| crystal | symmetry | theory | remark | result |
|---|---|---|---|---|
| Ba2MnAs2 | Ibam | r²SCAN+rVV10 | - | maximum phonon frequency 222 cm⁻¹; maximum longitudinal phonon frequency at the Gamma point 222 cm⁻¹; mean vibrational frequency 117 cm⁻¹; Θ<sub>D</sub> from the first moment of the phonon DOS 225 K; largest gap in the vibrational density of states (VDOS) 9 cm⁻¹; zero-point energy 21.8 meV atom⁻¹ |
| ordered Mg<sub>0.5</sub>Hg<sub>0.5</sub>Te | I-42d, no. 122 | r²SCAN+rVV10 | - | maximum phonon frequency 269 cm⁻¹; maximum longitudinal phonon frequency at the Gamma point 269 cm⁻¹; mean vibrational frequency 122 cm⁻¹; Θ<sub>D</sub> from the first moment of the phonon DOS 234 K; largest gap in the vibrational density of states (VDOS) 103 cm⁻¹; zero-point energy 22.7 meV atom⁻¹ |
| Li<sub>3</sub>LaTe<sub>3</sub> | R-3, no. 148 | r²SCAN+rVV10 | - | maximum phonon frequency 345 cm⁻¹; maximum longitudinal phonon frequency at the Gamma point 343 cm⁻¹; mean vibrational frequency 172 cm⁻¹; Θ<sub>D</sub> from the first moment of the phonon DOS 330 K; largest gap in the vibrational density of states (VDOS) 78 cm⁻¹; zero-point energy 32.0 meV atom⁻¹ |
| La3Ni2O7 | Cmcm | r²SCAN+U | may be too low, without LO-TO splitting | maximum phonon frequency 617 cm⁻¹ |